- Sn2CdS3 (space group #65), atomic ordering with Cmmm symmetry: OFR2 (remark: doubtful: it includes the strain energy of another functional's geometry) energy per atom referenced to the I4/mmm atomic arrangement 7.631 meV atom⁻¹
- Ti2Ag (space group #63): EAM (force field) (remark: doubtful: it relaxed to a cell whose proportions differ from the given one's by over 8%) energy per atom referenced to the I4/mmm atomic arrangement 12.71 meV atom⁻¹